Computed values

[PBEsol] triclinic In4N2PSb (space group #1), neutral N vacancy (site 1 of 2), 32 atoms per supercell, pure elements as reference: formation energy E_f = -1.33 eV
[r²SCAN+rVV10] Cs2Pa(O2)F5 (space group C2/c): density = 5.72 g/cm³, signed distance to the hull of all other phases (positive above) = 82 meV per atom, cohesive energy Ec = 5.09 eV/atom
[r²SCAN+rVV10] orthorhombic CsLuF4 (cesium lutetium fluoride) (space group #63): heat of formation = -3.94 eV/atom
[HSE06] monoclinic IrSBr5 (space group #5): computed VBM–CBM gap = 2.40 eV